Computed values

r2SCAN predicts that Al and Ti on each other's sites in Ti3Al in Pmmn (charge: 0) has an antisite pair formation energy (nearby sites) of 0.76 eV. HSE06 gives interstitial tantalum in O$_6$Ta$_2$Zn in Pbcn (remark: further charges may be stable) an E(5+/3+) - E$_{VBM}$ of 3.53 eV, an E$_{CBM}$ - E(5+/3+) of 1.12 eV, an E(3+/+) - E$_{VBM}$ of 4.05 eV, an E$_{CBM}$ - E(3+/+) of 0.60 eV, an E(+/0) - E$_{VBM}$ of 4.41 eV and an E$_{CBM}$ - E(+/0) of 0.25 eV. r2SCAN+rVV10 shifted to the HSE06 gap predicts that BiCsSn in P6$_3$mc has a long-wavelength refractive index of 3.82, an ε$_∞$ of 14.6, a refractive index n (λ = 589 nm) of 3.97, a birefringence in the long-wavelength limit of 0.456, a refractive-index anisotropy at 589 nm of 0.999 and a lowest photon energy with direct absorption coefficient α$_{dir}$ ≥ 1 μm⁻¹ of 0.32 eV. MGGAC predicts that Hf6TeSe3 in Amm2 (on the lattice of Ti6TeSe3) has a N(E) within ~0.2 eV of E$_F$ of 0.294 states/eV per atom. r2SCAN+rVV10 gives Im-3m Cs(110) on F-43m AlAs(110) (remark: this method failed a lab check: work of separation) an ideal work of separation of 0.69 J/m^2. r2SCAN predicts that epsilon-CFe$_3$ has a Fe-site V$_{zz}$ of -3.53 ×10²¹ V/m², an asymmetry parameter of the electric field gradient at Fe of 0.95, a C-site V$_{zz}$ of 0.19 ×10²¹ V/m² and an asymmetry parameter of the electric field gradient at C of 0.00. r2SCAN+SOC predicts that Mn2CoAu in P4/mmm has an orbital contribution to the Co magnetic moment with spins oriented along the a axis of 0.049 Bohr magnetons. r2SCAN shifted to the HSE06 gap gives O$_4$Rb$_4$Sn in P$\bar{1}$ a lowest photon energy with direct absorption coefficient α$_{dir}$ ≥ 1 μm⁻¹ of 4.07 eV, a calculated blueshift of the absorption onset from the bandgap of 0.27 eV, a lowest photon energy with direct absorption coefficient α$_{dir}$ ≥ 10 μm⁻¹ of 4.65 eV, an α$_{dir}$(589 nm) of 0.00 per μm and an ideal solar cell efficiency for a 0.5 μm thick absorber with direct absorption only of 0.0 %. HSE06+SOC gives electrons in AgPdRhO4 in Imma a Seebeck coefficient α for a doping density of 1e+18/cm³ at 900 K of -689 uV/K, a Seebeck coefficient α for a doping density of 1e+19/cm³ at 900 K of -534 uV/K, a Seebeck coefficient α for a doping density of 1e+20/cm³ at 900 K of -342 uV/K and a Seebeck coefficient α for a doping density of 1e+21/cm³ at 900 K of -168 uV/K. r2SCAN+U gives BaCoO$_5$Sm$_2$ in Immm a shear modulus G of 64 GPa and an E of 165 GPa. HSE06 gives LiNa$_3$O$_5$Tc in P$\bar{1}$ a largest sphere-integrated Tc moment magnitude of 0.50 Bohr magnetons and a largest sphere-integrated O moment magnitude of 0.11 Bohr magnetons. r2SCAN gives ordered YAs$_{0.5}$P$_{0.5}$ in P4/mmm a ħω_p of 1.49 eV, a square root of the mean-square Fermi velocity of 5.30 ×10⁵ m/s, a ρλ of 123 ×10⁻¹⁶ Ω m², a min. plasma freq. of 1.41 eV, an ω$_p$,max of 1.64 eV and an electrical resistivity times electron mean free path (ρ·λ) for transport along the best axis of 104 ×10⁻¹⁶ Ω m². LDA+SOC gives Mo$_5$Ru in P4/mmm (using the Ta$_5$Ru cell parameters) a N(E) within ~0.2 eV of E$_F$ of 1.142 states/eV per atom. r2SCAN predicts that AlIrTa in I4mm has a minimum iridium–aluminum bond distance d$_{min}$ of 2.57 Å and a minimum tantalum–iridium bond distance d$_{min}$ of 2.79 Å. HSE06+D3(BJ) gives ordered Ga$_{0.625}$Al$_{0.375}$Te$_{0.125}$Se$_{0.875}$ in P3m1 ((0001)-plane biaxial strain: -0.75%) a calculated band gap of 0.9 eV. r2SCAN gives HO$_5$PZn$_2$ in Pnnm an energy spacing of the two uppermost valence bands of 0.00 eV.